DFT results

Q: What does r2SCAN+U and HSE06 give for NiTi(PO4)2 (space group R3)?
A: The stiffness coefficient c$_{15}$ is -1.2 GPa.